Calculated properties

Task: estimate the r2SCAN result for Ba2CaO6W (R-3, rhombohedral).
Answer: average partial charge on barium by Bader partitioning 1.60 e, average partial charge on calcium by Bader partitioning 1.57 e, average partial charge on tungsten by Bader partitioning 3.13 e and average partial charge on oxygen by Bader partitioning -1.32 e

Q: What does r2SCAN give for NiPd9Ti2 (P4/mmm, tetragonal)?
A: The average partial charge on titanium by Bader partitioning is 1.60 e, the average partial charge on nickel by Bader partitioning is 0.39 e and the average partial charge on palladium by Bader partitioning is -0.40 e.

Q: What does r2SCAN give for AuNb6Ru (Pm-3, cubic)?
A: The average partial charge on niobium by Bader partitioning is 0.60 e, the average partial charge on ruthenium by Bader partitioning is -1.74 e and the average partial charge on gold by Bader partitioning is -1.87 e.

Q: What does r2SCAN+rVV10 give for Fr3Rb2(O2)4 (C2/m)?
A: The average partial charge on francium by Bader partitioning is 0.89 e, the average partial charge on rubidium by Bader partitioning is 0.84 e and the average partial charge on oxygen by Bader partitioning is -0.54 e.

Task: estimate the r2SCAN result for Ag9InMg2 (P4/mmm, tetragonal).
Answer: average partial charge on magnesium by Bader partitioning 1.57 e, average partial charge on silver by Bader partitioning -0.40 e and average partial charge on indium by Bader partitioning 0.42 e

Q: What does r2SCAN give for Ag4Mg5 (I4/mmm, tetragonal)?
A: The average partial charge on magnesium by Bader partitioning is 1.23 e and the average partial charge on silver by Bader partitioning is -1.53 e.

Q: What does r2SCAN give for Ag2CoLa6N (P21/c, monoclinic)?
A: The average partial charge on lanthanum by Bader partitioning is 1.12 e, the average partial charge on cobalt by Bader partitioning is -1.55 e, the average partial charge on silver by Bader partitioning is -1.67 e and the average partial charge on nitrogen by Bader partitioning is -1.82 e.

Q: What does r2SCAN give for RhSi3Zr (Cmmm, orthorhombic)?
A: The average partial charge on zirconium by Bader partitioning is 1.64 e, the average partial charge on rhodium by Bader partitioning is -2.13 e and the average partial charge on silicon by Bader partitioning is 0.16 e.

Task: estimate the r2SCAN result for As2GaNi9 (P4/mmm, tetragonal).
Answer: average partial charge on nickel by Bader partitioning -0.02 e, average partial charge on gallium by Bader partitioning 0.45 e and average partial charge on arsenic by Bader partitioning -0.14 e

Q: What does r2SCAN give for IrK4Rh3Se8 (R-3m, rhombohedral)?
A: The average partial charge on potassium by Bader partitioning is 0.78 e, the average partial charge on rhodium by Bader partitioning is 0.36 e, the average partial charge on iridium by Bader partitioning is 0.27 e and the average partial charge on selenium by Bader partitioning is -0.56 e.

Q: What does r2SCAN+U give for Cu2O9RuSr3 (P-3m1, trigonal)?
A: The average partial charge on strontium by Bader partitioning is 1.64 e, the average partial charge on copper by Bader partitioning is 1.43 e, the average partial charge on ruthenium by Bader partitioning is 2.21 e and the average partial charge on oxygen by Bader partitioning is -1.11 e.

Task: estimate the r2SCAN result for AgAl3La (I4mm, tetragonal).
Answer: average partial charge on lanthanum by Bader partitioning 1.41 e, average partial charge on silver by Bader partitioning -2.23 e and average partial charge on aluminum by Bader partitioning 0.27 e

Task: estimate the r2SCAN result for Ca3Ag8Bi (R3m).
Answer: average partial charge on calcium by Bader partitioning 1.38 e, average partial charge on silver by Bader partitioning -0.46 e and average partial charge on bismuth by Bader partitioning -0.49 e

Task: estimate the r2SCAN result for Fe5Te4 (C2/m, monoclinic).
Answer: average partial charge on iron by Bader partitioning 0.41 e and average partial charge on tellurium by Bader partitioning -0.51 e

Task: estimate the r2SCAN result for As2NiTi2 (P63/mmc, hexagonal).
Answer: average partial charge on titanium by Bader partitioning 1.45 e, average partial charge on nickel by Bader partitioning -0.42 e and average partial charge on arsenic by Bader partitioning -1.23 e

Q: What does r2SCAN+rVV10 give for C9H8OS (P212121, orthorhombic)?
A: The average partial charge on oxygen by Bader partitioning is -1.34 e and the average partial charge on sulfur by Bader partitioning is 1.33 e.